Calculated properties

We ran MS0 on γ-MnO2 (C2/m) (remark: not the ground state) and found that its magnetic moment is 3.0 μB/formula unit.

When Ba2FePtO6 (Fm-3m) is calculated with mBEEF, the total spin moment per formula unit is 6.0 μB.

When tetragonal PtMn (P4/mmm, #123) is calculated with HSE03, the magnetic moment is 0.00 μB per formula unit.

We ran r²SCAN on tetragonal holmium pyrogermanate (remark: 4f moments left out) and found that its net magnetic moment is 0.00 μB/formula unit.

When monoclinic BaMgScF7 (P21/c, #14) is calculated with r2SCAN+U, the total magnetic moment per formula unit is 0.00 μB.

We ran HISS on Pt2NiAg (R-3m) (remark: other calculations of this phase find no net moment) and found that its net magnetic moment per f.u. is 1.78 μB.

When tetragonal La2FeCoSi2 (P-4m2, #115) is calculated with r²SCAN, the net moment is 0.28 μB/formula unit.

We ran r²SCAN on rhombohedral Pa2TlC (R-3m, #166) and found that its total magnetic moment is 0.00 μB per formula unit.

When cubic cobalt ferrite (Fd-3m, #227) is calculated with PBE+U, the magnetic moment per formula unit is 13.00 μB.

We ran r2SCAN+rVV10 on monoclinic RuNb2O7 (P21/c, #14) and found that its magnetic moment is 0.00 μB per formula unit.

When monoclinic Cs3PdClF4 (P2/m, #10) is calculated with r2SCAN+rVV10, the magnetic moment per formula unit is 0.00 μB.

When cubic Sc6Fe14Co8Al (Fm-3m, #225) is calculated with r²SCAN, the magnetic moment per formula unit is 45.02 μB.